r2SCAN predicts that tetragonal TiPtPdZn [I-4m2, tetragonal] has a volume of the conventional unit cell of 116.8 Å³ and a number of formula units Z of 2. r2SCAN gives tetragonal LiFeAs (lithium iron arsenide) [P4/nmm, tetragonal] a volume of the conventional unit cell of 94.44 Å³, a number of atoms in the cell of 6 and a volume per atom of 15.74 Å³. PBE predicts that MgZn2-type GdOs₂ has a volume of the conventional unit cell of 219.7 Å³, a number of formula units Z of 4 and a volume per atom of 18.31 Å³. PBE predicts that tetragonal Ca₂FeTaO₆ [P4/mmm, tetragonal] has a volume of the conventional unit cell of 123.0 Å³ and a number of formula units Z of 1. vdW-DF-C09 predicts that rock-salt titanium(IV) carbide [Fm-3m, cubic] has a volume of the conventional unit cell of 79.95 Å³ and a number of atoms in the cell of 8. PET-OMAD-S (machine-learned potential) gives Lu2In3Zn3 [Pmm2] a volume of the conventional unit cell of 162.0 Å³, a number of formula units Z of 1 and a volume per atom of 20.25 Å³. EAM (force field) gives rhombohedral NiAu [R-3m, rhombohedral] a volume of the conventional unit cell (hexagonal axes, 6 atoms) of 85.64 Å³. HISS predicts that tetragonal SrZn₂GaSi [I4mm, tetragonal] has a volume of the conventional unit cell of 196.1 Å³ and a number of formula units Z of 2. r2SCAN gives Ba2Cu4Sb3As [P-4m2] a volume of the conventional unit cell of 227.6 Å³ and a number of formula units Z of 1. PBEsol gives monoclinic FeCuPd₈Pt [Cm, monoclinic] a volume of the conventional unit cell of 310.4 Å³ and a number of atoms in the cell of 22. PET-OMat-S (machine-learned potential) gives triclinic TiWMo₂Al₁₂ [P-1, triclinic] a volume of the conventional unit cell (16 atoms) of 244.5 Å³ and a volume per atom of 15.28 Å³. PBEsol gives monoclinic Ba₂Ni₂Sn [C2/c, monoclinic] a volume of the conventional unit cell of 486.3 Å³, a number of atoms in the cell of 20 and a volume per atom of 24.31 Å³. r2SCAN predicts that orthorhombic Tl₄InI₅ [Immm, orthorhombic] has a volume of the conventional unit cell (20 atoms) of 871.4 Å³. PBEsol gives orthorhombic WCu [Pmma, orthorhombic] a volume of the conventional unit cell of 54.49 Å³ and a number of atoms in the cell of 4. PBE gives orthorhombic GeSiO₄ [Cmmm, orthorhombic] a volume of the conventional unit cell (12 atoms) of 107.1 Å³. r2SCAN predicts that rhombohedral Zr₂CAs [R-3m, rhombohedral] has a volume of the conventional unit cell (hexagonal axes, 24 atoms) of 397.0 Å³. HSEsol predicts that hexagonal Mo₃Rh₂Ni [P-6m2, hexagonal] has a volume of the conventional unit cell of 81.51 Å³ and a number of atoms in the cell of 6. PBEsol gives tetragonal Ag₂CuGa₂ [I4mm, tetragonal] a volume of the conventional unit cell of 154.2 Å³, a number of atoms in the cell of 10 and a volume per atom of 15.42 Å³. PBE gives orthorhombic HgGeSe₂ [Pmn2₁, orthorhombic] (remark: doubtful: it relaxed to a cell whose proportions differ from the given one's by over 8%) a volume of the conventional unit cell of 213.4 Å³ and a number of atoms in the cell of 8. r2SCAN+D3(BJ)-ATM gives rhombohedral CuAlSe₂ (copper aluminum selenide) [R3m, rhombohedral] a volume of the conventional unit cell (hexagonal axes) of 258.6 Å³ and a number of atoms in the cell of 12. PET-OMat-S (machine-learned potential) gives tetragonal CdPdAu₆ [I4/mmm, tetragonal] a volume of the conventional unit cell (16 atoms) of 285.6 Å³ and a volume per atom of 17.85 Å³. PET-MAD-S 1.6 (machine-learned potential) gives vacancy-ordered double perovskite cesium hexabromostannate(IV) [Fm-3m, cubic] a volume of the conventional unit cell of 1310 Å³ and a number of formula units Z of 4. rev-vdW-DF2 predicts that monoclinic Bi₄S₃Te₃ [Cm, monoclinic] (remark: doubtful: it relaxed to a cell whose proportions differ from the given one's by over 8%) has a volume of the conventional unit cell of 601.7 Å³ and a number of formula units Z of 2. PBE predicts that monoclinic Ga₃Sn [Cm, monoclinic] has a volume of the conventional unit cell of 185.1 Å³ and a number of atoms in the cell of 8.